When BeY2B2O7 (space group P-421m) is calculated with PBEsol, at the ground state's structure, the estimated depth of the Ce³⁺ 5d level below the conduction band edge is 0.85 eV. We ran r2SCAN+U, at the ground state's structure on La4Si2O8NF (space group P21) and found that its estimated depth of the Ce³⁺ 5d level below the conduction band edge is 0.03 eV. When Lu8Ca3SrO16 (space group Pm) is calculated with r2SCAN+U, at the ground state's structure, the estimated depth of the Ce³⁺ 5d level below the conduction band edge is 0.74 eV. When calcite LuBO3 (space group R-3c) is calculated with PBEsol, at the ground state's structure, the estimated depth of the Ce³⁺ 5d level below the conduction band edge is 0.98 eV.